[r²SCAN+rVV10] Tl3YBi2Te6 (C2/m): mean Bader charge (Tl) = 0.47 e, mean Bader charge (Y) = 1.85 e, mean Bader charge (Bi) = 0.85 e, mean Bader charge (Te) = -0.82 e
[r²SCAN with HSE06 band edges] largely disordered Ba3Nb/HfSiO4 gate stack, with 2 interfacial O atoms per nm² (remark: a learned potential made the glass; doubtful): hole barrier = 5.074 eV
[HSE06 + SOC] CdSnSbP (Cc): undoped Seebeck coefficient (best conducting, 300 K) = -417 μV/K, undoped Seebeck coefficient (best conducting, 600 K) = -271 μV/K, undoped Seebeck coefficient (best conducting, 900 K) = -190 μV/K, undoped Seebeck coefficient (second, 300 K) = -723 μV/K, undoped Seebeck coefficient (second, 600 K) = -365 μV/K, undoped Seebeck coefficient (second, 900 K) = -245 μV/K
[r²SCAN+U] RaMn2Am2O7 (I4/mmm): states at Fermi level with spin-orbit coupling = 0.32 per eV per atom
[PET-MAD-S 1.6 (machine-learned potential)] Ag2B2STe2Se (C2): lowest optical phonon at the zone centre (negative if imaginary) = 23.90 cm⁻¹
[r2SCAN] LiMgGe (Pmmn): plasma frequency = 5.59 eV, rms Fermi velocity = 12.3 ×10⁵ m/s, resistivity times mean free path = 20.4 ×10⁻¹⁶ Ω m², lowest plasma frequency = 1.33 eV, highest plasma frequency = 8.69 eV, resistivity times mean free path along best axis = 9.32 ×10⁻¹⁶ Ω m²
[SevenNet-l3i5 (machine-learned potential)] Ir7Co (Fm-3m): bulk modulus = 328 GPa
[HSE06] Zn8In7AlS16Cl8 (P2): volume = 25.0 Å³ per atom
[r²SCAN + SOC] Ti4VGa3 (I4/mcm): orbital moments (spins along c, Ti) = -0.008 μB, orbital moments (spins along c, V) = -0.023 μB, orbital moments (spins along a, Ti) = -0.009 μB, orbital moments (spins along a, V) = -0.019 μB
[r2SCAN] ordered Hf0.2Ti0.8Mn (P4/mmm): unscreened plasma energy of free electrons = 4.34 eV, least unscreened plasma energy over polarisations = 2.38 eV, lowest plasmon = 9.68 eV, sunlight absorbed by an opaque piece = 43 %, daylight through a 10 nm film = 34 %, width of hyperbolic range = 0.00 eV
[r2SCAN] Ca2Cu5Al5(001) surface (Pmmm), top layer CaCu, then Cu and, on the other side, top layer Cu, then 2 Al: mean surface energy = 1.28 J/m², mean tensile surface stress averaged over directions = 0.8 N/m
[r²SCAN+rVV10] Ba5BiAs2 (I4/mcm): magnetic moment = 0.12 μB per atom
[r²SCAN+rVV10] ZrSe2S (P21/m), at 300 K: frequency below which heat is carried (50%) = 46 cm-1, frequency below which heat is carried (90%) = 110 cm-1
[r2SCAN] Ti3Zn3C (Fd-3m): highest mode slope = 4.5 cm-1/GPa, highest mode Gruneisen parameter = 1.07, least Gruneisen parameter of modes from 50 cm-1 = 0.24, bulk modulus = 140 GPa
[r²SCAN+U] GaCrO3 (C2/c): field gradient Vzz (Ga) = -4.10 ×10²¹ V/m², field gradient's asymmetry (Ga) = 0.61, quadrupole coupling size (Ga) = 17.0 MHz, highest NQR line (Ga) = 9.00 MHz
[r2SCAN] Ca2Y2Pd3 (R-3m): shear modulus = 21.5 GPa, Young's modulus = 56.7 GPa, Poisson ratio = 0.32, density = 5.61 g/cm³, hydrostatic bulk modulus = 51.3 GPa, universal anisotropy index = 1.2
[r²SCAN+rVV10] Cs2SnSeS2 (C2/m): bulk modulus = 16 GPa
[r2SCAN] V2B (I4/mcm): elastic constant (C11) = 521 GPa, elastic constant (C12) = 94.5 GPa, elastic constant (C13) = 153 GPa, elastic constant (C33) = 457 GPa, elastic constant (C44) = 235 GPa, elastic constant (C66) = 215 GPa
[r2SCAN] Fe2IrSi (F-43m): absorption of a small sphere in water (400 to 700 nm) = 15 μm²/μm³, absorption of a small sphere in water (700 to 1350 nm) = 4.7 μm²/μm³
[r2SCAN] URuSb (P-62m): electrons per atom (filled shells, Sb 5s) = 1.4, band centre from the Fermi level (filled shells, Sb 5s) = -10.30 eV, electrons per atom (filled shells, Sb 5p) = 3.1, band centre from the Fermi level (filled shells, Sb 5p) = -3.87 eV
[r2SCAN] KLiTiN2 (C2/m): distance to the next valence band = 0.16 eV
[r²SCAN+rVV10] Nb(100) (Im-3m)/TbN(100) (Fm-3m) junction (remark: this method failed a lab check: work of separation): work of separation = 2.13 J/m²
[PET-OMat-S (machine-learned potential)] CaMgW2O8 (I-4): highest zone-centre vibration of the computed cell = 847.5 cm⁻¹
[r²SCAN+rVV10 and r²SCAN] AlPS4 (P222): hole Frohlich coupling = 1.19, hole polaron binding = 68 meV, hole polaron mass = 2.1 m_e, mean longitudinal polar phonon = 57 meV